Y5ZrN6 [C2/m] by r²SCAN -> net moment 0.00 μB/formula unit
Nb5B2P [P4/mbm] by r²SCAN -> net moment 0.00 μB/formula unit
CaNiO₃ [#182] by r²SCAN -> magnetic moment 0.00 μB/formula unit
YbCr2Si2 [I4/mmm] by LDA (remark: 4f moments left out) -> total magnetization per formula unit 0.18 μ_B
Bi₈ZrSi₇O₂₈ [#8] by r2SCANh -> magnetic moment per formula unit 0.00 μB
CsHf₃Pd₅ [#38] by r2SCAN+rVV10 -> M_tot 0.00 μB per formula unit
Y₂MgO₄ [#12] by r²SCAN -> magnetic moment per formula unit 0.00 μB
RbCuScF₆ [#149] by HSE (remark: another spin order may be lower) -> net moment per formula unit 1.00 μB